DFT results

Ca5Ga2N4 [Cmce] | r²SCAN | compliances at 0 K (S11): 7.75 1/TPa | compliances at 0 K (S22): 7.97 1/TPa | compliances at 0 K (S33): 8.30 1/TPa | compliances at 0 K (S12): -1.73 1/TPa | compliances at 0 K (S13): -1.60 1/TPa | compliances at 0 K (S23): -1.80 1/TPa
orthorhombic ZnMnGeO4 [Pnma] | r2SCAN+U | compliances at 0 K (S11): 8.95 1/TPa | compliances at 0 K (S22): 7.21 1/TPa | compliances at 0 K (S33): 4.77 1/TPa | compliances at 0 K (S12): -3.26 1/TPa | compliances at 0 K (S13): -1.67 1/TPa | compliances at 0 K (S23): -1.47 1/TPa
orthorhombic ScAlN2 [Pmc21] | r²SCAN | compliances at 0 K (S11): 5.52 1/TPa | compliances at 0 K (S22): 7.22 1/TPa | compliances at 0 K (S33): 18.3 1/TPa | compliances at 0 K (S12): -0.26 1/TPa | compliances at 0 K (S13): -4.41 1/TPa | compliances at 0 K (S23): -7.29 1/TPa
rhombohedral Al6C3N2 [R-3m] | r²SCAN | compliances at 0 K (S11 + S12): 2.27 1/TPa | compliances at 0 K (S13): -0.33 1/TPa | compliances at 0 K (S33): 2.56 1/TPa
rhombohedral CdInPSe [R3m] | r2SCAN+rVV10 | compliances at 0 K (S11 + S12): 8.83 1/TPa | compliances at 0 K (S13): -3.20 1/TPa | compliances at 0 K (S33): 11.5 1/TPa